Calculations on Fe2CrAl in P4mm with DFT-r2SCAN yield an energy above hull of 198 meV/atom, a cohesive energy of 4.08 eV/atom, a states at Fermi level of 0.43 per eV per atom, an unenhanced Sommerfeld coefficient of 4.04 mJ/(mol K²) and a density of 6.41 g/cm³. Calculations on monoclinic As₄HfNiPd₃Ti₂ in No. 6 with DFT-r2SCAN yield an energy above hull of 41 meV/atom, a cohesive energy of 4.77 eV/atom, a states at Fermi level of 0.21 per eV per atom, an unenhanced Sommerfeld coefficient of 5.4 mJ/(mol K²), a density of 8.64 g/cm³ and a formation energy with spin-orbit coupling of -0.754 eV/atom. Calculations on tetragonal AuLa₂Sr in No. 99 with DFT-r2SCAN yield an energy above hull of 89 meV/atom, a cohesive energy of 3.65 eV/atom, a states at Fermi level of 0.85 per eV per atom, an unenhanced Sommerfeld coefficient of 8.04 mJ/(mol K²), a density of 6.60 g/cm³ and a formation energy with spin-orbit coupling of -0.391 eV/atom. With DFT-r2SCAN, we obtain for monoclinic Co₃La₅Y in No. 12 an energy above hull of 101 meV/atom, a cohesive energy of 4.19 eV/atom, a states at Fermi level of 0.72 per eV per atom, an unenhanced Sommerfeld coefficient of 15.21 mJ/(mol K²) and a density of 5.97 g/cm³. With DFT-r2SCAN, we obtain for monoclinic InLa₈ in No. 12 an energy above hull of 35 meV/atom, a cohesive energy of 3.90 eV/atom, a states at Fermi level of 1.32 per eV per atom, an unenhanced Sommerfeld coefficient of 28.08 mJ/(mol K²) and a density of 6.47 g/cm³. With DFT-r2SCAN, we obtain for PdPt7Si2 in I4/mmm an energy above hull of 0.0 meV/atom, a cohesive energy of 5.81 eV/atom, a states at Fermi level of 0.48 per eV per atom, an unenhanced Sommerfeld coefficient of 11.4 mJ/(mol K²), a density of 16.52 g/cm³ and a formation energy with spin-orbit coupling of -0.466 eV/atom. With DFT-r2SCAN, we obtain for trigonal AsIrO₆Rh in No. 163 an energy above hull of 81 meV/atom, a cohesive energy of 4.59 eV/atom, a states at Fermi level of 0.35 per eV per atom, an unenhanced Sommerfeld coefficient of 7.47 mJ/(mol K²), a density of 8.51 g/cm³ and a formation energy with spin-orbit coupling of -1.000 eV/atom. Calculations on orthorhombic GaMn₂Pd₈ in No. 71 with DFT-r2SCAN yield an energy above hull of 99 meV/atom, a cohesive energy of 4.17 eV/atom, a states at Fermi level of 0.46 per eV per atom, an unenhanced Sommerfeld coefficient of 11.9 mJ/(mol K²) and a density of 10.25 g/cm³. With DFT-r2SCAN, we obtain for LaCuAl in C2/m an energy above hull of 17 meV/atom, a cohesive energy of 4.17 eV/atom, a states at Fermi level of 0.67 per eV per atom, an unenhanced Sommerfeld coefficient of 4.74 mJ/(mol K²) and a density of 5.78 g/cm³. With r²SCAN+rVV10, we obtain for Na3SrEu2Sb3 in Amm2 an energy above hull of 1 meV/atom, a cohesive energy of 3.05 eV/atom, a states at Fermi level of 0.014 per eV per atom, an unenhanced Sommerfeld coefficient of 0.27 mJ/(mol K²), a density of 4.99 g/cm³ and a formation energy with spin-orbit coupling of -0.994 eV/atom. Calculations on tetragonal Ga₄Ru₅Ta in No. 123 with DFT-r2SCAN yield an energy above hull of 57 meV/atom, a cohesive energy of 5.50 eV/atom, a states at Fermi level of 0.55 per eV per atom, an unenhanced Sommerfeld coefficient of 12.9 mJ/(mol K²), a density of 11.46 g/cm³ and a formation energy with spin-orbit coupling of -0.421 eV/atom. Calculations on rhombohedral PaRb₄Te₈U₃ in No. 166 with r²SCAN+rVV10 yield an energy above hull of 9 meV/atom, a cohesive energy of 4.23 eV/atom, a states at Fermi level of 0.26 per eV per atom, an unenhanced Sommerfeld coefficient of 9.9 mJ/(mol K²), a density of 6.28 g/cm³ and a formation energy with spin-orbit coupling of -1.188 eV/atom.